Calculated properties

tetragonal YCd4PO4 (space group P4/mmm); DFT (LDA); volume of the conventional unit cell (10 atoms): 158.1 Å³; volume per atom: 15.81 Å³
monoclinic Na2H2ClF3 (space group Pm); MACE-MPA-0 (machine-learned potential); unit cell volume (Z = 1): 122.7 Å³
KNaTe (space group Pnma); PET-OMat-S (machine-learned potential); unit-cell volume: 418.7 Å³; number of formula units Z: 4
tetragonal BaTiO3 (space group P4mm); MACE-MPA-0 (machine-learned potential); unit cell volume (Z = 1): 67.18 Å³
orthorhombic TiCoAl2 (space group Cmmm); rev-vdW-DF2; unit cell volume: 109.3 Å³; number of formula units Z: 2; volume per atom: 13.66 Å³
trigonal SrHfB2C2 (space group P-3m1); DFT (r2SCAN); unit cell volume: 62.43 Å³; number of formula units Z: 1
Ag2MnAuCl8 (space group P-1); r2SCAN+U; cell volume (12 atoms): 287.3 Å³
orthorhombic NiSbTe (space group Pmn21); PET-OMat-S (machine-learned potential); volume of the unit cell: 133.6 Å³; number of formula units Z: 2